Q: What does r2SCAN+rVV10 give for Hf3Te2 [I4/mmm]?
A: The compliances at 0 K (S11 + S12) is 4.42 1/TPa, the compliances at 0 K (S13) is -1.36 1/TPa and the compliances at 0 K (S33) is 20.1 1/TPa.

Task: estimate the r2SCAN meta-GGA result for InBiO3 [Pnma].
Answer: compliances at 0 K (S11) 6.18 1/TPa, compliances at 0 K (S22) 7.83 1/TPa, compliances at 0 K (S33) 6.55 1/TPa, compliances at 0 K (S12) -2.58 1/TPa, compliances at 0 K (S13) -1.62 1/TPa and compliances at 0 K (S23) -2.62 1/TPa

Q: What does r2SCAN meta-GGA give for CuAu-ordered In0.5Ga0.5P [P-4m2]?
A: The compliances at 0 K (S11 + S12) is 8.64 1/TPa, the compliances at 0 K (S13) is -4.10 1/TPa and the compliances at 0 K (S33) is 12.4 1/TPa.

Task: estimate the r2SCAN meta-GGA result for C54-TiSi2.
Answer: compliances at 0 K (S11) 3.17 1/TPa, compliances at 0 K (S22) 3.13 1/TPa, compliances at 0 K (S33) 2.51 1/TPa, compliances at 0 K (S12) -0.15 1/TPa, compliances at 0 K (S13) -0.61 1/TPa and compliances at 0 K (S23) -0.14 1/TPa

Q: What does r2SCAN+rVV10 give for Sn2ZnMgAs4 [I-4]?
A: The compliances at 0 K (S11 + S12) is 12.7 1/TPa, the compliances at 0 K (S13) is -6.88 1/TPa and the compliances at 0 K (S33) is 19.1 1/TPa.

Task: estimate the r2SCAN+U result for BaNi4O8 [R-3m].
Answer: compliances at 0 K (S11 + S12) 3.50 1/TPa, compliances at 0 K (S13) -0.88 1/TPa and compliances at 0 K (S33) 7.41 1/TPa